First-principles data

1. SnPb7Se8 [Fm-3m]: SOGGA unit-cell volume 1774 Å³, number of atoms in the cell 64
2. LiC8 [P-3m1]: r2SCAN+rVV10 unit-cell volume (9 atoms) 71.73 Å³, volume per atom 7.970 Å³
3. ZnSi2N2 [Cmc21]: r²SCAN unit-cell volume 333.8 Å³, number of atoms in the cell 20
4. NbYBe2Si2 [P-3m1]: r²SCAN unit-cell volume 89.61 Å³, number of atoms in the cell 6
5. AlZr2N MAX phase: r2SCAN+rVV10 unit-cell volume (Z = 2) 130.5 Å³
6. Zn2Ni4Y3 [C2/m]: GGA-PBEsol unit-cell volume 298.9 Å³, number of atoms in the cell 18
7. ordered Sc0.5In0.5N [Amm2]: GGA-PBEsol unit-cell volume 286.1 Å³, number of atoms in the cell 24
8. Al2YLaO6 [P21/m]: r²SCAN unit-cell volume (20 atoms) 211.6 Å³, volume per atom 10.58 Å³
9. Ta2YLaO8 [C2]: MACE-MPA-0 (machine-learned potential) unit-cell volume 320.3 Å³, number of atoms in the cell 24
10. Cd3Ca2SrSe6 [C2]: PET-OMat-S+D3(BJ) (machine-learned potential) unit-cell volume (Z = 2) 596.9 Å³
11. AlFeNa2O4 [Pc]: r2SCAN+U unit-cell volume (Z = 2) 207.7 Å³, volume per atom 12.98 Å³
12. Zr2CaBaO6 [Amm2]: SevenNet-l3i5 (machine-learned potential) unit-cell volume 301.1 Å³, number of formula units Z 2